DFT results

According to r²SCAN, Ag2Ca2Ba (P21/m) has a daylight through a 10 nm film of 50 %, a width of hyperbolic range of 0.00 eV and a mean interband ε2 from 800 to 2500 nm of 31.

According to r²SCAN, Zn4Au2Ca3 (C2/m) has a daylight through a 10 nm film of 44 %, a width of hyperbolic range of 0.00 eV and a mean interband ε2 from 800 to 2500 nm of 22.

At the r²SCAN level, Y2Ag3SnS6 (C2/m) shows a daylight through a 10 nm film of 60 %, a width of hyperbolic range of 0.17 eV and a mean interband ε2 from 800 to 2500 nm of 1.9.

At the r²SCAN level, AuCuSr2 (P21/m) shows a daylight through a 10 nm film of 40 %, a width of hyperbolic range of 0.00 eV and a mean interband ε2 from 800 to 2500 nm of 23.

At the r²SCAN level, Au2Ca4N (I4/mmm) shows a daylight through a 10 nm film of 50 %, a width of hyperbolic range of 0.00 eV and a mean interband ε2 from 800 to 2500 nm of 20.